DFT results

* Ba3Hf3Al2C2 in P-4m2: SevenNet-l3i5 (machine-learned potential) (remark: doubtful: it relaxed to a cell whose proportions differ from the given one's by over 8%) unit-cell volume 260.7 Å³, number of formula units Z 1
* Nb6Ni7 in R-3m: DFT-r2SCAN unit-cell volume (hexagonal axes) 534.7 Å³, number of formula units Z 3, volume per atom 13.71 Å³
* CaMgAl4 in F-43m: PET-OMAD-S (machine-learned potential) unit-cell volume 474.1 Å³, number of formula units Z 4
* AgZn2GaO4 in Fmm2: DFT-PBEsol (remark: doubtful: it relaxed to a cell whose proportions differ from the given one's by over 8%) unit-cell volume (Z = 4) 401.0 Å³
* GaGeTe3 in P-31m: r²SCAN+D3(BJ) unit-cell volume (10 atoms) 298.9 Å³
* aluminum orthophosphate in P-1: DFT-r2SCAN unit-cell volume 307.2 Å³, number of atoms in the cell 24
* Ba3HfZr2O9 in Cmmm: PET-OMAD-S (machine-learned potential) unit-cell volume 435.9 Å³, number of atoms in the cell 30, volume per atom 14.53 Å³
* Y2PdGa in Amm2: DFT-r2SCAN unit-cell volume 184.8 Å³, number of atoms in the cell 8
* YCu3As2 in P-3m1: DFT-HSE06 unit-cell volume (6 atoms) 98.56 Å³
* MgCd4S3Te2 in R3m: DFT-r2SCAN unit-cell volume (hexagonal axes, 30 atoms) 863.7 Å³
* EuTiGe2 in Cmmm: PBE+U unit-cell volume (48 atoms) 1061 Å³
* ZrTiGe2 in P2/m: LAK unit-cell volume (4 atoms) 72.82 Å³
* alpha-bismuth tantalate: DFT-r2SCAN unit-cell volume 333.1 Å³, number of atoms in the cell 24
* Sc6BeTe2 in P-62m: r²SCAN+rVV10 unit-cell volume 194.1 Å³, number of formula units Z 1
* Li2CrS2Cl in R-3m: DFT-r2SCAN unit-cell volume (hexagonal axes, 18 atoms) 288.5 Å³
* Cs2MgTiTe4 in C2/c: r²SCAN+rVV10 unit-cell volume 2643 Å³, number of atoms in the cell 64, volume per atom 41.30 Å³